Calculated properties

We ran PBEsol on L12 Ag3Au and found that its V/N is 17 Å³/atom.